Calculated properties

| formula | symmetry | functional | cell volume [Å³] | number of formula units Z |
|---|---|---|---|---|
| HfTaB3 | Cmcm | r2SCAN+rVV10 | 209.0 | 4 |